1. hcp Ni: LDA net magnetic moment μ 0.60 μ_B/atom; vs experimental value: Ni (Fm-3m): saturation moment per atom 0.6 μB (bulk value)
2. Sr5P8 (#12), hydrogen interstitial (H_i), at the allowed chemical potentials that minimize its formation energy: r2SCAN+rVV10 with HSE06 band edges defect formation energy ΔH_D,q (q = +1, E_F = E_V) 0.12 eV, defect formation energy ΔH_D,q (q = -1, E_F = E_V) 2.49 eV